DFT results

1. Na4Co3Mn2O10 (P-1): r2SCAN+U density 4.65 g/cm³, energy above competing phases 35 meV/atom
2. KAlSiS$_{4}$ (I$\bar{4}$): r2SCAN formation energy -1.2 eV/atom
3. ordered Sc$_{0.5}$In$_{0.5}$N (R$\bar{3}$m): vdW-DF2 (remark: doubtful) hole mass (harmonic mean over directions) 0.463 m_e
4. zinc-blende InP (F-43m), +2% uniaxial strain along [111], other dimensions held: LAK energy relative to the unstrained cell 3.653 meV/atom, uniaxial stress, positive in tension 2.299 GPa
5. LaThIr$_{2}$H$_{4}$ (Amm2), element: H: PET-MAD, harmonic (on a structure that the potential relaxed and DFT didn't) lowest optical phonon at Γ (negative if imaginary) by a learned potential 83 cm⁻¹, highest phonon at Γ without the LO shift by a learned potential 1705 cm⁻¹, lowest phonon among the waves that double the cell (negative if imaginary) by a learned potential 44 cm⁻¹, most imaginary phonon (negative, or 0 if there is none) by a learned potential 0 cm⁻¹, top of the phonon spectrum by a learned potential 1748 cm⁻¹, mean phonon frequency by a learned potential 622 cm⁻¹
6. ordered CsI$_{1.5}$Br$_{0.5}$ (C2/m): r2SCAN+rVV10 density 4.61 g/cm³, energy above competing phases 54 meV/atom, cohesive energy 2.50 eV/atom
7. RbAuO (I4/mmm): the Wannier-Mott model (on r2SCAN's masses and permittivity) radius of the exciton by the Wannier-Mott model 4.8 Å, binding energy of the exciton by the Wannier-Mott model 0.412 eV
8. CoFe3O6 (R32): r2SCAN largest atomic moment 3.77 μB
9. Ba2ClF3 (Pn-3m): PET-OMAD-S (machine-learned potential) highest zone-centre vibration of the computed cell 255.8 cm⁻¹
10. CsCoO$_{2}$ (I4$_{1}$22): r2SCAN+U fit to orders, mean field mean-field Néel temperature by the fit to orders 1267 K
11. WOCl3 (P-421m): r2SCAN+U+rVV10 formation energy -1.3 eV/atom; vs experiment: WOCl3 (phase not stated): formation enthalpy -694.1 kJ/mol (single crystal)
12. KLiSe (P4/nmm): GW (G₀W₀@PBEsol) theoretical smallest direct gap 4.226 eV
13. Ba$_{2}$BiH (P4/nmm): r2SCAN+rVV10 volume 33 Å³/atom
14. Rb2PbMgBr6 (C2/m), gap: HSE06, wavelength: 589, thickness: 500: an independent-particle absorption spectrum (r2SCAN, shifted to HSE06's gap) Abbe number 21.5
15. La2O3 (P6/mmm), F substituting for O, 1 in 18: LDA theoretical widest gap near the Fermi level 1.531 eV, theoretical gap between filled and empty levels 0.000 eV; vs experiment: undoped La2O3 (hexagonal, P-3m1): band gap 5.8 eV
16. NiAl$_{3}$ (nickel trialuminide) (R$\bar{3}$m): EAM (force field) (remark: doubtful: it relaxed to a cell whose proportions differ from the given one's by over 8%) volume 15 Å³/atom
17. zinc-blende ZnSe (F$\bar{4}$3m), +2% biaxial strain parallel to (111): HSEsol theoretical smallest direct gap 2.125 eV; vs experiment: ZnSe (F-43m): band gap 2.7 eV (p-type)
18. NaMnF$_{4}$ (C2/c): r2SCAN+U net magnetic moment 0.0 μB/atom
19. W3Nb (Pm-3m): PBEsol density 16.24 g/cm³, mean distance to the nearest neighbour 2.856 Å, lattice constant a 4.039 Å, mean distance from the Nb site to its 12 nearest neighbours 2.856 Å
20. CaCoGe2O6 (C2/c): r2SCAN+U theoretical least direct gap 2.62 eV
21. ZnO (F-43m): LDA energy relative to the wurtzite structure 5.16 meV/atom
22. Hf2PdH2 (I4/mmm), compare: mixture: PBEsol volume in PBEsol 12.19 Å³ per atom, formation energy in PBEsol -0.588 eV per atom
23. Sc$_{2}$Ir$_{5}$AlB$_{2}$ (P4/mbm): PBE volume 13 Å³/atom
24. C15 TaV$_{2}$, pressurized to 2 GPa: PBEsol theoretical band gap 0.0 eV; vs experiment: TaV2 (C-15, Fd-3m) at ambient pressure: band gap 0 eV (a metal, no gap)